First-principles data

BaZnIn6 [P4/mmm]
functional: DFT-r2SCAN
total magnetic moment: 0.00 μB per formula unit